DFT results

[r²SCAN shifted to the HSE06 gap] RbCo5S8 (space group C2/m, no. 12): calculated absorption threshold measured from the band-gap energy = 0.38 eV, threshold energy for direct absorption of 10 per micrometer = 1.71 eV, direct optical absorption coefficient α at λ = 589 nm = 45 per μm, theoretical maximum power conversion efficiency of a 0.5 μm thick solar cell from direct absorption = 21.3 %
[r²SCAN+rVV10 shifted to the HSE06 gap] Rb2IrBr4F2 (space group I4/mmm, no. 139): calculated absorption threshold measured from the band-gap energy = 0.12 eV, threshold energy for direct absorption of 10 per micrometer = 1.82 eV, direct optical absorption coefficient α at λ = 589 nm = 0.11 per μm, theoretical maximum power conversion efficiency of a 0.5 μm thick solar cell from direct absorption = 9.5 %
[r²SCAN+rVV10 shifted to the HSE06 gap] KNaMgTe2 (space group I-4m2): calculated absorption threshold measured from the band-gap energy = 0.23 eV, threshold energy for direct absorption of 10 per micrometer = 3.64 eV, direct optical absorption coefficient α at λ = 589 nm = 0.00 per μm, theoretical maximum power conversion efficiency of a 0.5 μm thick solar cell from direct absorption = 7.1 %
[r²SCAN shifted to the HSE06 gap] K4Ru2OF10 (space group I4/mmm, no. 139): calculated absorption threshold measured from the band-gap energy = 0.52 eV, threshold energy for direct absorption of 10 per micrometer = 2.50 eV, direct optical absorption coefficient α at λ = 589 nm = 0.29 per μm
[r²SCAN shifted to the HSE06 gap + SOC] CaBi2S2F4 (space group I4/mmm, no. 139): calculated absorption threshold measured from the band-gap energy = 0.03 eV, threshold energy for direct absorption of 10 per micrometer = 2.19 eV, direct optical absorption coefficient α at λ = 589 nm = 0.00 per μm, theoretical maximum power conversion efficiency of a 0.5 μm thick solar cell from direct absorption = 20.2 %
[r²SCAN+rVV10 shifted to the HSE06 gap] SbNS2F6 (space group C2/m, no. 12): calculated absorption threshold measured from the band-gap energy = 0.02 eV, threshold energy for direct absorption of 10 per micrometer = 3.49 eV, direct optical absorption coefficient α at λ = 589 nm = 0.00 per μm, theoretical maximum power conversion efficiency of a 0.5 μm thick solar cell from direct absorption = 1.5 %
[r²SCAN shifted to the HSE06 gap] AgMgUS4 (space group Imma, no. 74): calculated absorption threshold measured from the band-gap energy = 0.02 eV, threshold energy for direct absorption of 10 per micrometer = 2.72 eV, direct optical absorption coefficient α at λ = 589 nm = 2.2 per μm, theoretical maximum power conversion efficiency of a 0.5 μm thick solar cell from direct absorption = 23.6 %
[r²SCAN+rVV10 shifted to the HSE06 gap] Rb2PuSe3 (space group C2/m, no. 12): calculated absorption threshold measured from the band-gap energy = 0.14 eV, threshold energy for direct absorption of 10 per micrometer = 1.52 eV, direct optical absorption coefficient α at λ = 589 nm = 16 per μm, theoretical maximum power conversion efficiency of a 0.5 μm thick solar cell from direct absorption = 29.4 %
[r²SCAN+U+rVV10 shifted to the HSE06 gap] SnVCl6 (space group P-31c, no. 163): calculated absorption threshold measured from the band-gap energy = 0.15 eV, threshold energy for direct absorption of 10 per micrometer = 2.22 eV, direct optical absorption coefficient α at λ = 589 nm = 1.5 per μm, theoretical maximum power conversion efficiency of a 0.5 μm thick solar cell from direct absorption = 14.7 %